Sn4Se4I (I4/m) was studied in the RPA on the rivals' mixture (on r2SCAN's orbitals), where its RPA energy with respect to decomposition products equals 72 meV atom⁻¹.